Calculated properties

The (10-10) face of CaZnOS (space group P6_3mc) (half a plane of Zn2O2 termination above CaS) was studied in r2SCAN meta-GGA, where its outward displacement of the outermost Zn atoms relative to the slab centre equals -0.59 Å and its outward displacement of the outermost O atoms relative to the slab centre equals -0.42 Å.